r2SCAN run on ScSnSbO6 (P312, no. 149) finished: cell volume = 107.7 Å³, number of atoms in the cell = 9
rev-vdW-DF2 run on Ru (Im-3m) finished: conventional cell volume = 27.87 Å³, number of atoms in the cell = 2
PET-OMat-S (machine-learned potential) run on BiVO4 (Pbcn) finished: cell volume V = 330.7 Å³, number of atoms in the cell = 24
EAM (force field) run on FeCoPt2 (Pmmm) finished: unit cell volume = 51.38 Å³, number of formula units Z = 1